## BaAuAgSn2 (F222)
PET-OMat-S (machine-learned potential) results
unit-cell volume (20 atoms): 553.1 Å³

## V2IBr3 (Pc)
r²SCAN results
unit cell volume: 319.7 Å³
number of formula units Z: 2
volume per atom: 26.64 Å³

## Al2PBi (R-3m)
GGA-PBEsol results
unit cell volume (hexagonal axes): 245.7 Å³
number of formula units Z: 3
volume per atom: 20.47 Å³

## MnHgSSe (P3m1)
GGA-PBEsol results
unit-cell volume (4 atoms): 99.80 Å³

## LuTaO4 (lutetium orthotantalate) (Pc)
MACE-MPA-0 (machine-learned potential) results
volume of the conventional unit cell (Z = 2): 147.8 Å³

## WMo2Cr (Imm2)
MACE-MPA-0 (machine-learned potential) results
unit cell volume: 118.5 Å³
number of atoms in the cell: 8

## LiH (lithium hydride) (Fm-3m)
PET-MAD-S 1.6+D3(BJ) (machine-learned potential) results
volume of the unit cell: 61.13 Å³
number of atoms in the cell: 8
volume per atom: 7.641 Å³

## ScRhZn3Cd (R3m)
AM05 results
volume of the unit cell (hexagonal axes): 276.8 Å³
number of atoms in the cell: 18